First-principles data

- Hf6Zn5Al in No. 71: r2SCAN meta-GGA closest Hf–Zn contact distance 2.83 Å, closest Hf–Al contact distance 2.87 Å
- LaAu5Zn in I-4m2: r2SCAN meta-GGA reflectance at 450 nm 50 %, reflectance at 550 nm 61 %, reflectance at 633 nm 64 %, reflectance at 650 nm 63 %
- MnRu3 in No. 59: r2SCAN meta-GGA mean Bader basin volume V_Bader of Mn 9.9 Å^3, mean Bader basin volume V_Bader of Ru 14.6 Å^3
- lanthanum gallogermanate in No. 150: r2SCAN meta-GGA volume per atom 12.9 Å^3/atom
- SrAlSn2 in No. 11: r2SCAN meta-GGA E_f -0.38 eV per atom
- α-iron(III) fluoride: r2SCAN+U shifted to the HSE06 gap refractive index in the long-wavelength limit 1.58, high-frequency dielectric constant ε∞ 2.49, refractive index at 589 nm 1.60, double refraction at long wavelengths 0.007, birefringence Δn at 589 nm 0.008, Vd 32; vs experiment: refractive index = 1.54 (rhombohedral, single crystal, at 525 nm)
- In2Ga2ZnO7 glass: r2SCAN+rVV10 (remark: a learned potential made the glass) phonon heat capacity Cv(100 K) in the harmonic approximation 0.191 J/(g K), phonon heat capacity Cv(150 K) in the harmonic approximation 0.276 J/(g K), phonon heat capacity Cv(200 K) in the harmonic approximation 0.342 J/(g K), phonon heat capacity Cv(250 K) in the harmonic approximation 0.390 J/(g K), phonon heat capacity Cv(300 K) in the harmonic approximation 0.425 J/(g K), phonon heat capacity Cv(400 K) in the harmonic approximation 0.469 J/(g K)
- nine-layer rhombohedral barium ruthenate, [1-100], [11-20] shear strain component = +1.8%: HSE06 hybrid DFT density of electronic states g(E) within roughly 0.4 eV on either side of the Fermi level 0.355 states/eV per atom, E(ε) − E(0) 0.717 meV per atom, shear component of the stress tensor 0.920 GPa
- Ti2CuAuSi2 in No. 115: r2SCAN meta-GGA E_f -0.48 eV per atom
- Mg3Ga in R-3m, Ge substituting for Ga (site 1 of 2), 1 in 8: PET-OMat-S (machine-learned potential) energy of substitution 0.00 eV
- La2Ru2Al3 in C2/m: r2SCAN meta-GGA La 5d PDOS at EF (states/eV/La atom) 0.54, La 4f PDOS at EF (states/eV/La atom) 0.070, Ru 4d PDOS at EF (states/eV/Ru atom) 0.58, Al 3p PDOS at EF (states/eV/Al atom) 0.33
- ordered Mg0.5Cd0.5SiAs2 in No. 82, O atom occupying an As lattice site: HSE06 hybrid DFT (0/+) donor level above the valence band 0.79 eV, (0/+) donor level below the conduction band 1.09 eV, (-/0) acceptor level above the valence band 1.02 eV, (-/0) acceptor level below the conduction band 0.86 eV